Task: estimate the PBEsol result for antifluorite ReK<sub>2</sub>Cl<sub>6</sub> (remark: not the ground state).
Answer: magnetic moment 3.00 μB per formula unit

Q: What does r²SCAN+rVV10 give for Os<sub>2</sub>LaGe<sub>2</sub> [I4/mmm]?
A: The total magnetic moment is 0.00 μB per formula unit.

Task: estimate the r²SCAN+rVV10 result for ReNaO<sub>4</sub> [P2<sub>1</sub>/c].
Answer: net magnetic moment 0.00 μB per formula unit

Task: estimate the r2SCAN result for PtFeSi [Pnma].
Answer: total magnetic moment per formula unit 0.00 μB

Q: What does PBEsol give for FeVGe [P-62m] (remark: another spin order may be lower)?
A: The magnetic moment is 1.57 μB per formula unit.

Task: estimate the HSE06+D3 result for TiAgO<sub>2</sub>F [I2<sub>1</sub>2<sub>1</sub>2<sub>1</sub>].
Answer: total magnetic moment 0.00 μB/formula unit

Q: What does r²SCAN+U+rVV10 give for FeMoCl6 [P-62m]?
A: The magnetic moment is 0.00 μB per formula unit.

Task: estimate the r²SCAN+U result for WNiSiO<sub>6</sub> [P1].
Answer: net moment m per formula unit 0.00 μB